{"formula": "magnesium cadmium oxide MgCdO2", "sg": "P4/mmm", "xc": "rVV10", "volume of the unit cell (4 atoms) [Å³]": 48.41, "volume per atom [Å³]": 12.10}
{"formula": "TeCl2", "sg": "Pnn2", "xc": "r²SCAN+D4", "unit cell volume (Z = 2) [Å³]": 179.0, "volume per atom [Å³]": 29.83}
{"formula": "calcium zinc sulfide CaZnS2", "sg": "Pmn21", "xc": "r²SCAN+rVV10", "unit-cell volume [Å³]": 166.9, "number of atoms in the cell": 8}
{"formula": "cobalt tin antimonide CoSnSb2", "sg": "R3m", "xc": "PBEsol", "cell volume V (hexagonal axes, 12 atoms) [Å³]": 326.7}
{"formula": "intermetallic SrCa2Cd", "sg": "Cmcm", "xc": "PBEsol", "unit cell volume [Å³]": 595.7, "number of atoms in the cell": 16}
{"formula": "intermetallic CoV", "sg": "Pm-3m", "xc": "PBEsol", "volume of the unit cell [Å³]": 23.31, "number of formula units Z": 1}
{"formula": "strontium nickel hydride SrNiH3", "sg": "P63/mmc", "xc": "r²SCAN", "conventional cell volume (Z = 2) [Å³]": 110.0, "volume per atom [Å³]": 11.00}
{"formula": "intermetallic YScZnNi", "sg": "F-43m", "xc": "SevenNet-l3i5 (machine-learned potential)", "unit cell volume (16 atoms) [Å³]": 305.2}
{"formula": "intermetallic TaRh2Ni", "sg": "I4/mmm", "xc": "PBEsol", "volume of the conventional unit cell (Z = 2) [Å³]": 109.3, "volume per atom [Å³]": 13.66}
{"formula": "La2TaPt4Si3", "sg": "P-4m2", "xc": "vdW-DF3-opt2", "cell volume V [Å³]": 189.3, "number of atoms in the cell": 10, "volume per atom [Å³]": 18.93}
{"formula": "intermetallic TiNb2", "sg": "C2/m", "xc": "r²SCAN", "cell volume (Z = 4) [Å³]": 212.3}
{"formula": "bismuth indium oxide Bi3InO", "sg": "Pm-3m", "xc": "TPSS", "unit-cell volume (5 atoms) [Å³]": 125.3, "volume per atom [Å³]": 25.07}